Formula & Space group & Functional & Calculated onset above band gap [eV] & Onset of direct absorption at 10 per μm [eV] & Direct absorption at 589 nm [per μm] & Efficiency of an ideal solar cell 0.5 μm thick by direct absorption [%] \\
\hline
Ba$_3$NpTi$_2$O$_9$ & P$\bar{3}$m1, no. 164 & r2SCAN shifted to the HSE06 gap & 0.02 & 2.62 & 0.00 & 12.4 \\
Sr$_2$La$_2$CuTi$_3$O$_{12}$ & P4/mmm, no. 123 & r2SCAN shifted to the HSE06 gap & 1.11 & 2.57 & 0.00 & 5.7 \\
Cs2CdU3S8 & R3m & r2SCAN+rVV10 shifted to the HSE06 gap & 0.07 & 2.34 & 0.00 & 17.5 \\
Ag2CdSiS4 & I-42m & r2SCAN shifted to the HSE06 gap & 0.21 & 3.63 & 0.00 & 13.7 \\
Ba5P4 & Pnma & r2SCAN+rVV10 shifted to the HSE06 gap & 0.22 & 2.08 & 11 & 23.8 \\
CmVO$_3$ & Pnma, no. 62 & r2SCAN+U shifted to the HSE06 gap & 0.03 & 2.97 & 0.00 & 16.7 \\
Sr$_2$H$_2$Po & I4/mmm, no. 139 & r2SCAN shifted to the HSE06 gap+SOC & 0.53 & 2.93 & 2.4 & 16.7 \\
LiBe$_2$AlTe$_4$ & I$\bar{4}$2m, no. 121 & r2SCAN shifted to the HSE06 gap+SOC & 0.77 & 3.71 & 0.00 & 2.5 \\